Calculated properties

When Ta$_{4}$C$_{3}$N in Pm-3m, No. 221 is calculated with r²SCAN, the orbital-resolved DOS at E$_{F}$ for Ta 5d (eV⁻¹ per Ta atom) is 0.48, the orbital-resolved DOS at E$_{F}$ for C 2p (eV⁻¹ per C atom) is 0.15 and the orbital-resolved DOS at E$_{F}$ for N 2p (eV⁻¹ per N atom) is 0.12.

We ran r²SCAN on GaZrSbO$_{6}$ in P4$_{2}$nm, No. 102 and found that its largest electro-optic tensor element r$_{ij}$ is 0.93 pm/V, its max. electro-optic FOM (n³r) is 9.20 pm/V and its max. EO figure of merit n³r/ε$_{r}$ (ε$_{r}$ parallel to the field) is 0.60 pm/V.

When intermetallic BaIn$_{4}$Sn$_{2}$ in P4$_{2}$/mnm, No. 136 is calculated with r²SCAN, the formation energy from the elements is -0.28 eV atom⁻¹.

When an interstitial H atom neighboring a Mn substitutional on Ga in alpha-GaN is calculated with r²SCAN, the E$_{bind}$ for Mn$_{Ga}^{+}$ + H$_{i}^{+}$ -> (Mn$_{Ga}$-H$_{i}$)$^{2+}$ (energy cost of separating the pair) is -0.04 eV, the E$_{bind}$ for Mn$_{Ga}^{0}$ + H$_{i}^{+}$ -> (Mn$_{Ga}$-H$_{i}$)$^{+}$ (energy cost of separating the pair) is 0.64 eV and the E$_{bind}$ for Mn$_{Ga}^{-}$ + H$_{i}^{+}$ -> (Mn$_{Ga}$-H$_{i}$)$^{0}$ (energy cost of separating the pair) is 1.14 eV.

When intermetallic TaNb$_{10}$ in C2/m, No. 12 (under an applied pressure of 5 GPa) is calculated with GGA-PBEsol, the atomic volume is 17.0 Å^3/atom.

We ran r²SCAN on EuBi$_{2}$O$_{4}$Cl in P4/mmm, No. 123 (temp. 600 K) and found that its wavenumber below which vibrational modes carry 50% of the heat current is 64 cm-1 and its wavenumber below which vibrational modes carry 90% of the heat current is 327 cm-1.

We ran r²SCAN+rVV10, with independent particles on indium bismuth arsenide (In$_{2}$BiAs) in I-42d, No. 122 and found that its film extinction coefficient at 193 nm is 2.12 and its index of refraction of the film at 193 nm is 0.93.

When intermetallic MnRh$_{4}$Al$_{3}$ in Pmmm, No. 47 is calculated with r²SCAN, the elastic tensor component C$_{11}$ is 348 GPa, the elastic tensor component C$_{12}$ is 132 GPa, the elastic tensor component C$_{13}$ is 135 GPa, the elastic tensor component C$_{22}$ is 354 GPa, the elastic tensor component C$_{23}$ is 119 GPa and the elastic tensor component C$_{33}$ is 361 GPa.

When the (101) surface plane of SbAsS$_{3}$ in Pnma, No. 62 is calculated with r²SCAN+rVV10, the surface energy σ is 0.25 J/m2.

When intermetallic CoRh$_{2}$Zn in P4/mmm, No. 123 is calculated with r²SCAN + SOC, the cobalt orbital moment m$_{orb}$ for S ∥ a is 0.070 Bohr magnetons.

When Ag2CuAl4 in R3m (-1% biaxial strain in the (0001) plane) is calculated with MACE-MPA-0 (machine-learned potential), the atomic volume is 15.7 Å^3/atom.

When strontium palladium indium germanide (Sr$_{3}$PdIn$_{3}$Ge$_{2}$) in P-62m, No. 189 is calculated with r²SCAN, the Im ε$_{inter}$ at ħω = 0.5 eV is 25, the Im ε$_{inter}$ at ħω = 0.75 eV is 18, the Im ε$_{inter}$ at ħω = 1 eV is 21, the Im ε$_{inter}$ at ħω = 1.25 eV is 27, the Im ε$_{inter}$ at ħω = 1.5 eV is 28 and the Im ε$_{inter}$ at ħω = 2 eV is 25.